First-principles data

crystal	space group	method	remark	result
SnInCl₃	P6₃mc, #186	r2SCAN meta-GGA	-	net moment per formula unit 0.00 μB
BaCo2AsP	I4mm	r2SCAN meta-GGA	-	magnetic moment per formula unit 1.12 μB
tetragonal Pb₂CsBr₅	I4/mcm, #140	r2SCANh	-	magnetic moment per formula unit 0.00 μB
rock-salt ZrN	Fm-3m	DFT (PBE)	-	total moment μ_tot 0.00 μB per formula unit
Rh4Co	C2/m	DFT (PBEsol)	another spin order may be lower	total spin moment 1.85 μB per formula unit
FeInNAs	R3m, #160	DFT (PBEsol)	another spin order may be lower	total magnetic moment 1.06 μB/formula unit
Fe₂LiP₂	I4/mmm, #139	r2SCAN meta-GGA	-	magnetic moment 1.70 μB/formula unit
Sm₄N₂S₃	C2/m, #12	r2SCAN+rVV10	4f moments left out	magnetic moment per formula unit 0.00 μB
InCu₄Mn	F-43m, #216	r2SCAN meta-GGA	-	total spin moment per formula unit 4.19 μB
SnNi₂O₄	Fd-3m, #227	PBEsol+U	not the ground state	net magnetic moment 4.00 μB per formula unit
FeTi5Sn2O16	Pmmm	r2SCAN+U	-	net magnetic moment 0.00 μB/formula unit
Al₄Pt₁₅Mn	P4/mmm, #123	r2SCAN meta-GGA	the magnetic order is undecided	magnetic moment 4.49 μB per formula unit
SiTe₃	P2₁/c, #14	r2SCAN+rVV10	-	total magnetic moment 0.00 μB per formula unit
BiAc₅S₄	I4/m, #87	r2SCAN+rVV10	-	M_tot per f.u. 0.00 Bohr magnetons
MnGa	P213	optB86b-vdW	another spin order may be lower	M_tot per f.u. 2.78 Bohr magnetons
TaCo₂CsSe₆	P-31m, #162	r2SCAN meta-GGA	-	net magnetic moment 0.00 μB per formula unit
NbCo3	I4/mmm	MVS	another spin order may be lower	M_tot per f.u. 2.85 Bohr magnetons
VCuBr₄	P2/c, #13	r2SCAN+U+rVV10	-	total magnetic moment 2.00 μB per formula unit
PtAu2MoO6	P2/c	r2SCAN meta-GGA	-	net magnetic moment 0.00 μB per formula unit
CsUCl5	C2/c	r2SCAN+U	-	total spin moment 0.00 μB/formula unit
δ3-molybdenum mononitride	-	r2SCAN+rVV10	-	M_tot per f.u. 0.00 Bohr magnetons
Ni₄Co₃Fe	Immm, #71	MS-B86bl	another spin order may be lower	total moment μ_tot 10.66 μB per formula unit
Mn₃CuO₄	Cmmm, #65	r2SCAN+U	the magnetic order is undecided	M_tot per f.u. 0.00 Bohr magnetons
Sc₅SbSe₅	C2/m, #12	r2SCAN meta-GGA	-	magnetic moment per formula unit 0.00 μB
In₂Mn	P4/mmm, #123	r2SCAN meta-GGA	-	total magnetic moment 0.00 μB per formula unit
Co₄La₂Ba₂O₁₁	Pmmm, #47	r2SCAN+U	-	magnetic moment 0.00 μB/formula unit
Zn2BeO3	Cc	r2SCAN meta-GGA	-	net moment per formula unit 0.00 μB
AlMoFe	P-3m1, #164	r2SCAN meta-GGA	not the ground state	total spin moment 1.96 μB/formula unit
RuMoAs₂	P2₁/m, #11	r2SCAN meta-GGA	-	total magnetic moment per formula unit 0.00 μB
Mo₃VNa₂K₂O₁₂	Cc, #9	r2SCAN meta-GGA	-	net moment 0.00 μB/formula unit
TaAgTl₂S₄	C2, #5	r2SCAN+rVV10	-	total magnetic moment per formula unit 0.00 μB
PbAs₂O₆	P6₃/mcm, #193	r2SCAN meta-GGA	-	net magnetic moment 0.00 μB/formula unit